Simulation summary

Crystal; Space group; Case; Functional; HSE06 refractive index at 589 nm; Double refraction at 589 nm calculated from HSE06 hybrid-functional bands
LaMgZnNbN4; P31; wavelength: 589; HSE06 hybrid DFT; 2.55; 0.002